crystal & symmetry & functional & result \\
\hline
Sc2AlN3 & P-3m1 & PET-OMAD-S (machine-learned potential) & unit-cell volume 61.18 Å³; number of formula units Z 1; volume per atom 10.20 Å³ \\
Ni3In2Bi5 & P2/m & r²SCAN+rVV10 & unit-cell volume 1993 Å³; number of formula units Z 8 \\
indium(III) sulfide & No. 44 & DFT-HSE06 & unit cell volume 273.1 Å³; number of formula units Z 2; volume per atom 27.31 Å³ \\
chalcopyrite copper aluminium diselenide & - & DFT-HSE06 & unit cell volume (16 atoms) 350.9 Å³; volume per atom 21.93 Å³ \\